Q: What does r²SCAN give for AlYLa (P-6m2, No. 187)?
A: The shear modulus is 29.2 GPa, the Young's modulus is 72.5 GPa, the Poisson ratio is 0.24, the density is 4.91 g/cm³, the hydrostatic bulk modulus is 46.2 GPa and the universal anisotropy index is 0.17.

Q: What does r²SCAN give for Pt5CuSi (P4/mmm)?
A: The interband ε2 (3 eV) is 12 and the interband ε2 (5 eV) is 5.8.

Q: What does r²SCAN give for TaScSbO6 (P42nm, No. 102)?
A: The interband ε2 (0.5 eV) is 17, the interband ε2 (0.75 eV) is 5.6, the interband ε2 (1 eV) is 0.93, the interband ε2 (1.25 eV) is 0.00, the interband ε2 (1.5 eV) is 0.01 and the interband ε2 (2 eV) is 3.9.

Q: What does r²SCAN+rVV10 give for LaPb2TlSe4 (P2/m, No. 10)?
A: The hole mass (along b) is 0.17 m_e, the hole mass (at 2° from [101]) is 0.27 m_e and the hole mass (along [10−1]) is 0.51 m_e.

Q: What does r²SCAN+rVV10 give for amorphous Ge28Sb19Se27Te26 (remark: a learned potential made the glass)?
A: The electronic dielectric constant is 15.1 and the static dielectric constant is 33.7.

Task: estimate the r²SCAN+U+rVV10 result for SnMn2SiO6 (Pm, No. 6).
Answer: largest atomic moment 4.26 μB, magnetisation 0.00 T and lead of parallel spins over the best other order -23 meV per magnetic atom

Task: estimate the HSE06+SOC result for electrons in the conduction band of Ni4Zr3Ge4 (Immm, No. 71).
Answer: highest power factor over relaxation time (300 K) 0.018 ×10¹⁰ W/(m K² s)

Q: What does r²SCAN give for LaRu2P (Cmcm) (remark: metallic, and in good metals electrons carry most of the heat)?
A: The bulk over shear modulus is 2.34, the longitudinal sound speed is 5.17 km/s, the transverse sound speed is 2.70 km/s, the mean sound speed is 3.02 km/s, the Debye temperature is 341 K and the minimum lattice thermal conductivity is 0.85 W/(m K).

Q: What does r²SCAN give for ZnCoY (Pnma, No. 62)?
A: The largest spin moment within a sphere is 1.40 μB and the best other order less best altermagnet is -39 meV per magnetic atom.

Task: estimate the r²SCAN+rVV10 result for Sm2PdGeRu2O12 (P312).
Answer: gain of a spin spiral over the lowest collinear order 1.4 meV per magnetic atom, twist of the spin spiral 493 ° per nm, period of the spin spiral 7 Å and angle from collinear of the spiral's nearest spins that turn 72 °

Task: estimate the PBEsol result for Ti2NbSi2 (P4/mbm) (+3% uniaxial strain along [110]).
Answer: lowest optical phonon at the zone centre (negative if imaginary) 119.2 cm⁻¹

Q: What does r²SCAN+D4 give for BiSb2Se2 (C2/m, No. 12)?
A: The barrier to sliding is 1.38 meV/Å².